First-principles data

crystal & space group & case & functional & remark & result \\
\hline
rhombohedral AlInZn$_3$O$_6$ & R3m & - & r²SCAN & - & shear modulus 56.6 GPa; Young's modulus 153 GPa; Poisson ratio 0.35; density 5.73 g/cm³; hydrostatic bulk modulus 171 GPa; universal anisotropy index 0.19 \\
hexagonal Al$_2$CuAgO$_4$ & P-6m2 & - & rMS-RPBEl & - & mean electron effective mass 0.68 m_e \\
tetragonal AlIn$_2$Y$_3$ & P4/mmm & - & AM05 & - & formation energy -0.50 eV/atom \\
orthorhombic Pt$_5$Ni & Cmmm & - & r²SCAN & - & mean on site force constant (Ni) 101 N/m; mean on site force constant (Pt) 186 N/m \\
Mg3Zr4 & - & (101) film, about 9 Å thick ({771} on the underlying cubic axes), with In for the outermost Mg & r²SCAN & - & work function 3.48 eV \\
CuGeAsSe & R3m & - & r²SCAN & - & mean linear thermal expansion (1000 K) 10.1 ppm/K; mean linear thermal expansion (1300 K) 10.2 ppm/K \\
cubic RhBaF$_6$ & Fm-3m & - & HSE & - & computed band gap 2.38 eV \\
triclinic Ca$_5$As$_2$ & P-1 & - & r2SCAN+rVV10 & - & net magnetic moment 0.00 μB/atom \\
tetragonal Ni$_5$SbP & P4/mmm & 121Sb Mössbauer resonance & r²SCAN & - & isomer shift against InSb (Sb) 3.49 mm/s; quadrupole coupling (Sb) -0.31 mm/s; field gradient Vzz (Sb) 0.71 ×10²¹ V/m²; field gradient's asymmetry (Sb) 0.00 \\
monoclinic Sr$_4$SeS$_3$ & C2/m & fluorine replacing selenium (F$_{\mathrm{Se}}$), under the most favorable growth conditions for the defect & r2SCAN+rVV10 with HSE06 band edges & further charges may be stable & formation energy with Fermi level in mid gap -0.30 eV \\
triclinic NiY$_6$Br$_{10}$ & P-1 & - & r2SCAN+rVV10 & - & mean electron effective mass 0.80 m_e \\
tetragonal Pd$_2$NbMg & P4/mmm & - & r²SCAN & - & reflectance (450 nm) 46 %; reflectance (550 nm) 61 %; reflectance (633 nm) 64 %; reflectance (650 nm) 64 % \\
Ag3RuF7 & Cm & - & r²SCAN & - & gap slope with pressure -3.4 meV/GPa; computed gap slope with log volume 0.12 eV; computed least direct gap slope with log volume 0.12 eV; hydrostatic bulk modulus 35.0 GPa \\
hexagonal NbInTe$_2$ & P-6m2 & - & r2SCAN+rVV10 & - & wavelength (dip in reflectance) 410 nm; reflectance (dip in reflectance) 35 % \\
ε-Cu$_3$Sb & Pmmn & 121Sb Mössbauer resonance & r²SCAN & - & isomer shift against InSb (Sb) 0.10 mm/s; quadrupole coupling (Sb) -4.17 mm/s; field gradient Vzz (Sb) 9.51 ×10²¹ V/m²; field gradient's asymmetry (Sb) 0.44 \\
orthorhombic Ru$_2$ThB$_2$ & Fddd & - & r²SCAN & - & mean interband ε2 from 800 to 2500 nm 19 \\
trigonal Cu$_3$Ni$_2$Sc$_4$ & P-3m1 & - & r²SCAN & - & states at the Fermi level 0.63 per eV per atom \\
triclinic KSeO$_4$ & P-1 & - & r²SCAN & - & volume 17.0 Å³/atom \\
tetragonal CoLaN & P4$_2$/mmc & - & r²SCAN & - & field gradient Vzz (La) -14.1 ×10²¹ V/m²; field gradient's asymmetry (La) 0.00; quadrupole coupling size (La) 70.1 MHz; highest NQR line (La) 15.0 MHz; field gradient Vzz (Co) -8.02 ×10²¹ V/m²; field gradient's asymmetry (Co) 0.39 \\
orthorhombic In$_2$Ir$_3$CoZr$_2$ & C222 & - & r²SCAN & - & lattice constant a 6.102 Å; lattice constant b 7.166 Å; lattice constant c 6.105 Å; density 13.03 g/cm³; mean distance to the nearest neighbour 2.794 Å; shortest distance from Ir to its first shell of neighbours 2.784 Å \\
monoclinic TiZnCuCsSe$_4$ & Pc & - & HSEsol & without LO-TO splitting & highest zone-center phonon frequency 366 cm-1 \\
tetragonal Pd$_2$MnTi & I4/mmm & - & r²SCAN & - & states at the Fermi level 0.41 per eV per atom \\
tetragonal AlBiO$_3$ & I4/mcm & - & r²SCAN & - & quadrupole coupling size (Al) 0.624 MHz; highest NQR line (Al) 0.187 MHz \\
tetragonal IrCeSi$_3$ & I4mm & - & r²SCAN & - & formation energy -0.89 eV/atom \\